DFT results

- Li2SnF6 (P-31m): DFT-r2SCAN unit cell volume 95.58 Å³, number of atoms in the cell 9